DFT results

Within r2SCAN+U, HgNiF2 (Fdd2) is found to have a cell volume of 528.6 Å³, a number of atoms in the cell of 32 and a volume per atom of 16.52 Å³.